Computed values

crystal & symmetry & case & method & electron band mass [m₀] \\
\hline
α-KrF2 & - & P = 2 GPa & vdW-DF2 & 0.92 \\
CaAl2B2O7 & R32 & - & DFT (r2SCAN) & 0.54 \\
TiFeMgO4 & P41 & - & r2SCAN+U & 4.60 \\
BiLuC3N6 & R3 & - & LAK & 1.51 \\
AuPbF5 & C2/c & - & r2SCAN+rVV10 & 1.40 \\
MgSb2Se4 & C2/m & - & r2SCAN+rVV10 & 0.27 \\
HgCdSi2P4 & I-4 & at the lattice parameters of MgHgSi2P4 & DFT (LDA) & 0.32 \\
Ga5NAs4 & I-4 & - & DFT (PBEsol) & 0.03 \\